First-principles data

formula; space group; functional; result
AgHg2GaSe4; Cm; r2SCAN+rVV10; "conventional cell volume 425.4 Å³; number of atoms in the cell 16"
Sb2AlP3; I-4m2; PET-OMat-S (machine-learned potential); conventional cell volume (12 atoms) 311.8 Å³
Nb2Hf2Si3Ge; Pm; SevenNet-l3i5 (machine-learned potential); "conventional cell volume 132.7 Å³; number of formula units Z 1"
GeI2; R-3m; rev-vdW-DF2; "conventional cell volume (hexagonal axes) 323.0 Å³; number of formula units Z 3"
sodium barium phosphide (NaBaP); F-43m; DFT (LDA); "conventional cell volume (Z = 4) 367.7 Å³; volume per atom 30.64 Å³"
RuAl3; P63/mmc; DFT (r2SCAN); "conventional cell volume (Z = 2) 121.7 Å³; volume per atom 15.22 Å³"
barium tin titanium oxide (Ba2SnTiO6); P4/mmm; MS2; "conventional cell volume 134.0 Å³; number of atoms in the cell 10; volume per atom 13.40 Å³"
post-perovskite IrNaO3; -; DFT (r2SCAN); conventional cell volume (Z = 4) 223.0 Å³
GaInNSb; Pmn2_1; r2SCAN+SOC; "conventional cell volume 169.6 Å³; number of atoms in the cell 8; volume per atom 21.20 Å³"
Cd-Pt-Zn compound CdPt4Zn3; I4/mmm; DFT (PBEsol); "conventional cell volume 235.2 Å³; number of formula units Z 2"
Ga6N5P; R3; DFT (r2SCAN); "conventional cell volume (hexagonal axes, 36 atoms) 457.2 Å³; volume per atom 12.70 Å³"
barium bismuth oxide (Ba2Bi2O5); P2_1/c; DFT (r2SCAN); "conventional cell volume (18 atoms) 339.0 Å³; volume per atom 18.83 Å³"
magnesium vanadium oxide (MgV2O5); Cmcm; DFT (PBEsol); "conventional cell volume 401.9 Å³; number of formula units Z 4"
Y-Ni-Pd-Al compound Y3NiPd2Al3; P-6; r2SCAN+rVV10; "conventional cell volume (9 atoms) 172.5 Å³; volume per atom 19.16 Å³"
Ba-Pd compound BaPd; Cmcm; DFT (r2SCAN); conventional cell volume (8 atoms) 245.0 Å³
La2TiCoO6; Fm-3m; MACE-MPA-0 (machine-learned potential); conventional cell volume (40 atoms) 493.7 Å³
lead cadmium tin telluride (Pb2CdSnTe4); R3m; hybrid DFT (HSE06); "conventional cell volume (hexagonal axes) 772.0 Å³; number of formula units Z 3; volume per atom 32.17 Å³"
Na-Ba-Zn-Bi compound NaBaZnBi; F-43m; LAK; "conventional cell volume 558.8 Å³; number of formula units Z 4"
hafnium zirconium oxide (HfZrO4); Pmmn; PET-OMAD-S+D3(BJ) (machine-learned potential); "conventional cell volume 129.1 Å³; number of atoms in the cell 12"
titanium ruthenium boride (TiRu3B2); Cmc2_1; DFT (r2SCAN); conventional cell volume (Z = 16) 1095 Å³
FeK2SiO4; I-4; r2SCAN+U; "conventional cell volume (16 atoms) 241.1 Å³; volume per atom 15.07 Å³"
Hf-Mo compound HfMo2; Fd-3m; DFT (PBEsol); conventional cell volume (Z = 8) 420.2 Å³
gallium aluminum phosphide (Ga5AlP6); P3m1; GFN1-xTB (tight binding); "conventional cell volume 268.1 Å³; number of atoms in the cell 12"
SnGeS3; P21/c; MS2; "conventional cell volume (Z = 4) 517.0 Å³; volume per atom 25.85 Å³"